Calculated properties

r²SCAN gives Y3Mg2Au3 (P63/mcm) an Im ε_inter at ħω = 3 eV of 8.3 and an Im ε_inter at ħω = 5 eV of 6.1.

HISS gives the (100) surface of Ruddlesden-Popper Sr2TiO4 (I4/mmm) (9.7 Å film) a theoretical minimum direct energy gap of 4.438 eV.

r²SCAN predicts that alpha-Ga4GeO8 (C2/m) has a compression modulus of 176 GPa.

r²SCAN gives interstitial boron (Bᵢ) in Hf3 N4 Sc1 (Pm3̄m, no. 221) a net cell magnetic moment change ΔM for one added B atom of 0.00 μ_B.

r2SCAN0 gives Cd3 Pb1 Se1 Te3 (P3m1, no. 156) (using the Cd₃HgSeTe₃ cell parameters) a theoretical bandgap of 1.89 eV.

r²SCAN gives Cu1 Ga2 Pd6 (P4₂/mnm, no. 136) a V/N of 14.2 Å3/atom.

r2SCAN+D3(BJ) gives ordered TaMoS₂.₅Se₁.₅ (P3m1, no. 156) a cell parameter a of 3.295 Å and a unit cell dimension c of 25.05 Å.

OFR2 predicts that CS2 (R-3m) (remark: doubtful) has an electron effective mass of 1.50 m0.

r²SCAN gives SrGe(PO4)2 (C2/c) (at 300 K) a third-order force as a percentage of the second-order force for classical thermal displacements of 13, a 4ph percentage of the scattering rate of heat-carrying modes of 9 and a percent of lattice heat conduction due to interband phonon tunneling of 11.

OFR2 predicts that skutterudite CoAs3 (Im-3) has an orientation-averaged shear modulus G of 95.4 GPa, an orientation-averaged Young's modulus of 230 GPa, an orientation-averaged Poisson's ratio of 0.205, a C11 of 276 GPa, a C12 of 56.8 GPa and a C13 of 56.8 GPa.

r²SCAN predicts that As2 Ni7 P2 Si1 (I4/mmm, no. 139) has an E_f of -0.38 eV/atom.

HSE06 predicts that Fe2 O24 P6 Ti3 V1 (P1, no. 1) has a largest unsigned sphere-projected magnetic moment among iron sites of 3.56 μ_B, a largest unsigned sphere-projected magnetic moment among vanadium sites of 1.52 μ_B and a largest unsigned sphere-projected magnetic moment among titanium sites of 0.68 μ_B.

GGA-PBEsol gives C15 HfNi2 (Fd-3m) (remark: doubtful: two programs disagree under PBEsol) a directionally averaged resistivity–mean free path product of 14.49 10⁻¹⁶ Ω m².

r2SCAN+U+rVV10 predicts that Br6 Hg1 Mn1 Rb2 (C2/m, no. 12) has an electron effective mass of 0.37 m0.

GGA-PBEsol predicts that Cr1 H6 Li3 (C2/m, no. 12) has a V/N of 8.0 Å3/atom.

r2SCAN+U predicts that Ac1 As1 O6 V1 (P312, no. 149) has a minimum arsenic–oxygen bond distance d_min of 1.84 Å, a minimum vanadium–oxygen bond distance d_min of 1.93 Å and a minimum actinium–oxygen bond distance d_min of 2.54 Å.

r²SCAN predicts that Co1 Ge1 Li2 S4 (Pc, no. 7) (at a temperature of 600 K) has a median mean free path Λ of thermal energy carriers of 43 nm, a median vg (heat carriers) of 2.4 km/s and a median lifetime of heat-carrying phonons of 17 ps.

r²SCAN predicts that CsRhMo2O8 (P-3m1) has a K/G of 1.71, a longitudinal sound velocity of 3.83 km/s, a speed of sound (transverse waves) of 2.20 km/s, a mean sound velocity vm of 2.44 km/s, a TD of 272 K and a minimum lattice contribution to the thermal conductivity of 0.64 W/mK.

r2SCAN+rVV10 predicts that Au1 Pu1 Rb1 S3 (Cmcm, no. 63) has an average net Bader charge per Rb atom of 0.83 e, an average net Bader charge per Au atom of 0.01 e, an average net Bader charge per Pu atom of 1.91 e and an average net Bader charge per S atom of -0.92 e.

r²SCAN predicts that Au2 Ti5 V1 (P4̄m2, no. 115) has an E_f of -0.36 eV/atom.

r²SCAN predicts that LiCaPO₄ (lithium calcium phosphate) (P6₃, no. 173) has an optical dielectric constant of 2.67, a lowest zone-center optical phonon frequency of 61 1/cm, a top of the phonon spectrum at Γ with the LO–TO correction applied of 1142 1/cm and an average polar-mode frequency ⟨ω⟩ of 122 1/cm.

r2SCAN+rVV10 gives non-crystalline Si₀.₃₆Al₀.₃₅Hf₀.₂₉OxNy (N/(N+O) = 0.2) (remark: a learned potential made the glass) a Cahill-Pohl minimum thermal conductivity at room temperature of 1.1 W/mK, a high-temperature minimum thermal conductivity (Cahill model) of 1.3 W/mK, a longitudinal acoustic (LA) sound velocity vLA of 5.83 km/s and a S-wave velocity of 3.24 km/s.

r2SCAN+U gives Cr3(P2O7)2 (P-1) an E_f of -2.43 eV/atom.

r²SCAN predicts that the (010) surface of HfTi2O (Cmmm) (ending in HfO over Ti) has a WF of 3.20 eV.

HSE03 gives ordered Mg₀.₂₅Cd₀.₇₅S₀.₇₅Se₀.₂₅ (P3m1, no. 156) (under an applied pressure of 2 GPa) a V/N of 24.9 Å3/atom.

r2SCAN+rVV10 gives Au3 Bi4 Pd1 Sr2 (P4̄m2, no. 115) a real relative permittivity (n² − k²) at 633 nm of 0.99 and an imaginary part of the dielectric function at 633 nm of 18.

vdW-DF-cx predicts that Cu1 Sn2 (Fm3̄m, no. 225) has an E_f of -0.01 eV/atom.

r2SCAN+U shifted to the HSE06 gap predicts that O4 Ti1 V1 (P2₁/c, no. 14) has a refractive index n (λ = 589 nm) of 2.72, an optical birefringence (λ → ∞) of 0.037, a birefringence at a wavelength of 589 nm of 0.039 and a direct absorption onset at α = 1 μm⁻¹ of 2.41 eV.

GGA-PBEsol gives Cu1 P1 Pt1 Te2 (Cmc2₁, no. 36) ((100)-plane biaxial strain: +2%, cell clamped out of plane) an average DOS within approximately ±0.2 eV of the Fermi level of 0.270 states/eV per atom, an elastic strain energy of 11.44 meV atom⁻¹ and a ⟨σ∥⟩ (tension positive) of 4.171 GPa.

r²SCAN predicts that the dilute limit of Mg doping in Ni3 Pd1 Si4 (P2₁/m, no. 11) (remark: it replaces Si; with a chemical potential of -0.1 eV for the replaced atom) has a dissolution energy from the elemental solute of -0.02 eV.

r²SCAN predicts that a self-localized hole in YVO₄ (yttrium orthovanadate) (Cmcm, no. 63) has a trapping energy E_trap of 0.57 eV, an energy level above the valence band maximum of 1.63 eV, a lattice deformation energy of 1.06 eV and a hopping activation energy Ea of 0.05 eV.

MACE-MPA-0 (machine-learned potential) gives Au1 Ta4 (Fmmm, no. 69) ((001) biaxial strain, ε = +1.6%) a V/N of 18.4 Å3/atom.